Computed values

| Formula | Symmetry | Functional | Remark | Result |
|---|---|---|---|---|
| Cd2OCl2 | No. 164 | r²SCAN+rVV10 | - | unit cell volume 95.70 Å³; number of formula units Z 1 |
| Tl4RaSe7 | No. 31 | r²SCAN+rVV10 | - | cell volume V (Z = 2) 736.3 Å³; volume per atom 30.68 Å³ |
| AgHg2BS4 | No. 31 | r²SCAN+rVV10 | - | unit cell volume 327.5 Å³; number of atoms in the cell 16; volume per atom 20.47 Å³ |
| Zr4MoCo | No. 97 | r2SCAN | - | volume of the conventional unit cell (12 atoms) 238.3 Å³ |
| PbSnO3 | No. 161 | r2SCAN | - | cell volume V (hexagonal axes, 30 atoms) 409.5 Å³ |
| Ba2ZnO3 | No. 15 | r2SCAN | - | cell volume V 441.1 Å³; number of atoms in the cell 24 |
| Ag2HgSiS2Se2 | No. 42 | r²SCAN+SOC | - | cell volume (Z = 4) 769.3 Å³ |
| K2PdHg2Cl8 | No. 12 | HSE06 | - | unit cell volume (Z = 2) 762.0 Å³ |
| La4Se3O4 | No. 38 | MACE-MPA-0 (machine-learned potential) | - | cell volume (22 atoms) 463.8 Å³ |
| CsNa2TaSe3O | No. 8 | HSE06 | - | unit cell volume 477.8 Å³; number of atoms in the cell 16 |
| Bi2RuTiO6 | Pmm2 | PBE | - | cell volume 132.3 Å³; number of atoms in the cell 10 |
| Mo3S5Se | No. 8 | PBE+D3(BJ) | - | volume of the unit cell (Z = 2) 316.7 Å³ |
| FePtPd | No. 156 | EAM (force field) | not the ground state | volume of the conventional unit cell (3 atoms) 40.64 Å³ |
| Sn3Ge2Si7 | No. 8 | PET-OMat-S (machine-learned potential) | - | cell volume V (24 atoms) 582.2 Å³ |
| PtRhNiAl3 | P4mm | r²SCAN+rVV10 | - | cell volume V 78.27 Å³; number of formula units Z 1 |
| Nb3W5 | No. 229 | PBEsol | - | unit cell volume 260.0 Å³; number of formula units Z 2 |